With r²SCAN+rVV10 with HSE06 band edges, we obtain for tetragonal SnO2 (110) covered by cubic ScPtSb (110) a barrier height for holes going from ScPtSb to SnO2 of 3.62 eV and a barrier height for electrons going from SnO2 to ScPtSb of 1.54 eV.

Calculations on I4/mmm Ca4P2O(001) on P21/c TaON(11-1) with r²SCAN+rVV10 with HSE06 band edges yield a barrier height for holes going from Ca4P2O to TaON of 2.22 eV and a barrier height for electrons going from TaON to Ca4P2O of 1.18 eV.

Calculations on monoclinic La2Si2O7 (011) covered by orthorhombic CaZrO3 (100) with r²SCAN+rVV10 with HSE06 band edges yield a barrier height for holes going from CaZrO3 to La2Si2O7 of -0.07 eV and a barrier height for electrons going from La2Si2O7 to CaZrO3 of -1.39 eV.

With r²SCAN+rVV10 with HSE06 band edges, we obtain for orthorhombic Bi2SiO5 (100) covered by cubic ZnSe (110) a barrier height for holes going from ZnSe to Bi2SiO5 of 1.90 eV and a barrier height for electrons going from Bi2SiO5 to ZnSe of 0.502 eV.

With r²SCAN+rVV10 with HSE06 band edges, we obtain for tetragonal SrS2 (001) covered by rock-salt MgO (100), coincidence cell 2 a barrier height for holes going from MgO to SrS2 of -0.0995 eV and a barrier height for electrons going from SrS2 to MgO of 4.22 eV.

With HSE, we obtain for tetragonal CuAlSe2 (110) covered by cubic AlAs (110), coincidence cell 3 (remark: this method missed its lab check) a barrier height for holes going from AlAs to CuAlSe2 of 0.24 eV and a barrier height for electrons going from CuAlSe2 to AlAs of -0.09 eV.

With r²SCAN+rVV10 with HSE06 band edges, we obtain for P21/c Ag2SiS3(001) on Pbcn AlTaO4(010) a barrier height for holes going from Ag2SiS3 to AlTaO4 of 1.28 eV and a barrier height for electrons going from AlTaO4 to Ag2SiS3 of -1.20 eV.

Calculations on tetragonal TeO2 (101) covered by cubic PbTe (100) with r²SCAN+rVV10 with HSE06 band edges yield a barrier height for holes going from PbTe to TeO2 of 2.33 eV and a barrier height for electrons going from TeO2 to PbTe of -1.41 eV.

With r²SCAN+rVV10 with HSE06 band edges, we obtain for cubic CdSe (110) covered by tetragonal AgInSe2 (110) (remark: not checked against measurements) a barrier height for holes going from AgInSe2 to CdSe of 0.35 eV and a barrier height for electrons going from CdSe to AgInSe2 of -0.16 eV.

Calculations on tetragonal BiOF (001) covered by tetragonal Ba3TiS5 (001) with r²SCAN+rVV10 with HSE06 band edges yield a barrier height for holes going from Ba3TiS5 to BiOF of 2.33 eV.

With r²SCAN+rVV10 with HSE06 band edges, we obtain for cubic InAs (111)A covered by hexagonal LaSeF (0001) a barrier height for holes going from LaSeF to InAs of -0.610 eV and a barrier height for electrons going from InAs to LaSeF of 1.55 eV.

With r²SCAN+rVV10 with HSE06 band edges, we obtain for rhombohedral BiFeO3 (11-20) covered by cubic CoAl2O4 (110) a barrier height for holes going from CoAl2O4 to BiFeO3 of 0.49 eV and a barrier height for electrons going from BiFeO3 to CoAl2O4 of 2.20 eV.